Computed values

We ran DFT-r2SCAN on beta-dilithium sulfate [P21/c] (300 K) and found that its force from third-order IFCs as % of that from second-order IFCs at classical thermal displacements is 14. When Li2Fe3P4O14 [P21/c] is calculated with DFT-HSE06, the largest magnitude of the magnetisation integrated over one Fe-centred atomic sphere is 3.48 μB. When BiAu9Sr2 [R-3m] is calculated with DFT-r2SCAN, the mean Bader atomic volume of strontium is 18.1 Å3, the mean Bader atomic volume of gold is 21.7 Å3 and the mean Bader atomic volume of bismuth is 28.8 Å3. When a Sb monovacancy in SnSb2Te4 [R-3m] (growth conditions most conducive to defect formation) is calculated with r²SCAN+rVV10 with HSE06 band edges, the formation energy (E_F = E_g/2) is -0.42 eV.